DFT results

r2SCAN+rVV10 with HSE06 band edges gives a MoSSe/WTeS van der Waals heterostructure an electron barrier from the lower sheet into the upper of 0.713 eV. r2SCAN+rVV10 with HSE06 band edges predicts that a WSTe/MoSeTe van der Waals heterostructure has an electron barrier from the lower sheet into the upper of 0.417 eV.